Computed values

| crystal | symmetry | case | functional | remark | result |
|---|---|---|---|---|---|
| rhombohedral BiAlO3 | R3c | - | PBEsol | - | lowest optical phonon at the zone centre (negative if imaginary) 83.72 cm⁻¹; mean linear thermal expansion coefficient at 300 K 6.497 10⁻⁶/K; mean Grüneisen parameter at 300 K 0.930; heat capacity at constant pressure at 300 K 96.50 J/(mol K); entropy at 298.15 K 100.55 J/(mol K) |
| Sr2AgAu3Ge4 | P-4m2 | - | r²SCAN | - | energy above hull 17 meV/atom; cohesive energy 3.69 eV/atom; states at Fermi level 0.35 per eV per atom; unenhanced Sommerfeld coefficient 8.4 mJ/(mol K²); density 8.99 g/cm³; formation energy with spin-orbit coupling -0.486 eV/atom |
| EuRh6Si4 | #187 | - | r²SCAN | - | energy above hull 0.0 meV/atom; cohesive energy 5.83 eV/atom; states at Fermi level 0.64 per eV per atom; unenhanced Sommerfeld coefficient 16.6 mJ/(mol K²); density 9.14 g/cm³ |
| AgMg3 | #59 | - | r²SCAN | - | energy above hull 24 meV/atom; cohesive energy 2.11 eV/atom; states at Fermi level 0.31 per eV per atom; unenhanced Sommerfeld coefficient 2.88 mJ/(mol K²); density 3.79 g/cm³ |
| In7Sc3 | #12 | - | r²SCAN | - | energy above hull 10 meV/atom; cohesive energy 3.32 eV/atom; states at Fermi level 0.51 per eV per atom; unenhanced Sommerfeld coefficient 12.0 mJ/(mol K²); density 6.87 g/cm³ |
| InIr2Mg | #225 | - | r²SCAN | - | energy above hull 15 meV/atom; cohesive energy 4.92 eV/atom; states at Fermi level 0.26 per eV per atom; unenhanced Sommerfeld coefficient 2.48 mJ/(mol K²); density 13.81 g/cm³; formation energy with spin-orbit coupling -0.298 eV/atom |
| BaEu2O5Zn | #62 | - | r²SCAN | - | isochoric heat capacity (50 K) 45.0 J/(mol K); isochoric heat capacity (100 K) 103.5 J/(mol K); isochoric heat capacity (200 K) 168.3 J/(mol K); isochoric heat capacity (298 K) 194.4 J/(mol K); isochoric heat capacity (600 K) 216.0 J/(mol K); isochoric heat capacity (1000 K) 221.4 J/(mol K) |
| CuCrO2 | P63/mmc | - | r2SCAN+U | - | vibrational entropy (50 K) 5.6 J/(mol K); vibrational entropy (100 K) 19.6 J/(mol K); vibrational entropy (200 K) 48.8 J/(mol K); vibrational entropy (298 K) 75.2 J/(mol K); vibrational entropy (600 K) 134.0 J/(mol K); vibrational entropy (1000 K) 182.4 J/(mol K) |
| B2CoTa2 | #127 | - | r2SCAN, harmonic, at constant volume | - | harmonic heat capacity at 298 K by r2SCAN 97.0 J/(mol K) |
| HfS5Te3V3 | #156 | - | PBEsol+DMFT | - | electronic heat capacity coefficient γ 65.21 mJ/(mol K²) |
| Sn2SiO6 | P21 | - | PET-MAD, harmonic, at constant volume, on a structure that the potential relaxed and DFT didn't | - | harmonic heat capacity at 298 K by a learned potential 154.8 J/(mol K) |
| As2MoTa | #44 | - | r²SCAN | - | lowest optical phonon at the zone centre (negative if imaginary) 124.8 cm⁻¹; mean linear thermal expansion coefficient at 300 K 6.338 10⁻⁶/K; mean Grüneisen parameter at 300 K 1.565; heat capacity at constant pressure at 300 K 94.20 J/(mol K); entropy at 298.15 K 119.48 J/(mol K) |
| In2Sc5Si2 | #64 | - | r²SCAN | - | energy above hull 53 meV/atom; cohesive energy 4.46 eV/atom; states at Fermi level 0.84 per eV per atom; unenhanced Sommerfeld coefficient 17.82 mJ/(mol K²); density 4.43 g/cm³ |
| Ba2FP | #62 | - | PET-MAD, harmonic, on a structure that the potential relaxed and DFT didn't | - | ratio of the lowest phonon gap's upper edge to its lower (1 if there is no gap) by a learned potential 1; zero-point energy by a learned potential 25.3 meV per atom; vibrational entropy at 298 K by a learned potential 158.8 J/(mol K) |
| Cs3VTe4 | Pnma | - | r2SCAN+rVV10, quasi-harmonic to first order, at constant pressure, with the electrons' part, if any | - | heat capacity at constant pressure at 300 K by r2SCAN 200.8 J/(mol K) |
| Hf4Ir5Zn | P4/mmm | - | r²SCAN | - | energy above hull 66 meV/atom; cohesive energy 7.14 eV/atom; states at Fermi level 0.52 per eV per atom; unenhanced Sommerfeld coefficient 12.3 mJ/(mol K²); density 17.29 g/cm³; formation energy with spin-orbit coupling -0.884 eV/atom |
| CoMn2Rh | #44 | - | r²SCAN | - | energy above hull 78 meV/atom; cohesive energy 4.39 eV/atom; states at Fermi level 0.56 per eV per atom; unenhanced Sommerfeld coefficient 5.28 mJ/(mol K²); density 8.55 g/cm³ |
| LaMgNi2P2 | #164 | (11-20) plane strained biaxially by -0.5% | PBEsol+DMFT | - | electronic heat capacity coefficient γ 8.124 mJ/(mol K²) |
| ordered CrTa0.5Nb0.5C2 | #166 | R-3m configuration, 40% heteroatomic pairs | PBEsol+DMFT | - | electronic heat capacity coefficient γ 28.884 mJ/(mol K²) |
| ordered PbZr0.25Ti0.75O3 | #107 | - | r²SCAN | - | vibrational entropy (50 K) 15.5 J/(mol K); vibrational entropy (100 K) 41.5 J/(mol K); vibrational entropy (200 K) 89.0 J/(mol K); vibrational entropy (298 K) 126.5 J/(mol K); vibrational entropy (600 K) 204.0 J/(mol K); vibrational entropy (1000 K) 265.5 J/(mol K) |
| Ag2AuMg3 | #123 | - | r²SCAN | - | energy above hull 9 meV/atom; cohesive energy 2.73 eV/atom; states at Fermi level 0.27 per eV per atom; unenhanced Sommerfeld coefficient 3.84 mJ/(mol K²); density 7.53 g/cm³; formation energy with spin-orbit coupling -0.354 eV/atom |
| Hf4Fe3Co | P4/mmm | - | PBEsol+DMFT | - | electronic heat capacity coefficient γ 20.480 mJ/(mol K²) |
| PdPrZn | #189 | - | r²SCAN | - | vibrational entropy (50 K) 21.3 J/(mol K); vibrational entropy (100 K) 57.3 J/(mol K); vibrational entropy (200 K) 104.1 J/(mol K); vibrational entropy (298 K) 132.9 J/(mol K); vibrational entropy (600 K) 184.8 J/(mol K); vibrational entropy (1000 K) 222.9 J/(mol K) |
| Ir5Ta4Zr | #123 | - | r²SCAN | - | energy above hull 56 meV/atom; cohesive energy 7.98 eV/atom; states at Fermi level 0.77 per eV per atom; unenhanced Sommerfeld coefficient 18.1 mJ/(mol K²); density 18.25 g/cm³; formation energy with spin-orbit coupling -0.668 eV/atom |
| Bi3Ca5 | #193 | - | r2SCAN+rVV10 | - | energy above hull 11 meV/atom; cohesive energy 3.38 eV/atom; states at Fermi level 0.10 per eV per atom; unenhanced Sommerfeld coefficient 1.92 mJ/(mol K²); density 5.36 g/cm³; formation energy with spin-orbit coupling -1.013 eV/atom |
| Pd5TlP | P4/mmm | - | r²SCAN | - | energy above hull 0.0 meV/atom; cohesive energy 4.16 eV/atom; states at Fermi level 0.15 per eV per atom; unenhanced Sommerfeld coefficient 2.38 mJ/(mol K²); density 11.48 g/cm³; formation energy with spin-orbit coupling -0.451 eV/atom |
| NiPt12Cu6 | R-3 | - | r²SCAN | - | energy above hull 34 meV/atom; cohesive energy 5.18 eV/atom; states at Fermi level 0.74 per eV per atom; unenhanced Sommerfeld coefficient 33.2 mJ/(mol K²); density 17.36 g/cm³; formation energy with spin-orbit coupling -0.114 eV/atom |
| CdPb4Rb3 | #59 | - | r²SCAN | - | energy above hull 20 meV/atom; cohesive energy 2.10 eV/atom; states at Fermi level 0.32 per eV per atom; unenhanced Sommerfeld coefficient 5.92 mJ/(mol K²); density 5.81 g/cm³; formation energy with spin-orbit coupling -0.304 eV/atom |
| In3Ti | #139 | - | r²SCAN | - | energy above hull 91 meV/atom; cohesive energy 3.10 eV/atom; states at Fermi level 0.45 per eV per atom; unenhanced Sommerfeld coefficient 4.20 mJ/(mol K²); density 7.75 g/cm³ |
| HoPtGe2 | Immm | - | r²SCAN | 4f levels left out | energy above hull 10 meV/atom; states at Fermi level 0.26 per eV per atom; unenhanced Sommerfeld coefficient 2.48 mJ/(mol K²); density 10.99 g/cm³; formation energy with spin-orbit coupling -0.910 eV/atom |
| C3NbV5 | #12 | - | r²SCAN | - | energy above hull 106 meV/atom; cohesive energy 6.32 eV/atom; states at Fermi level 0.65 per eV per atom; unenhanced Sommerfeld coefficient 13.77 mJ/(mol K²); density 6.10 g/cm³ |
| cubic perovskite CsCaF3 | Pm-3m | - | r²SCAN | - | vibrational entropy (50 K) 20.5 J/(mol K); vibrational entropy (100 K) 58.5 J/(mol K); vibrational entropy (200 K) 121.0 J/(mol K); vibrational entropy (298 K) 164.5 J/(mol K); vibrational entropy (600 K) 247.5 J/(mol K); vibrational entropy (1000 K) 310.5 J/(mol K) |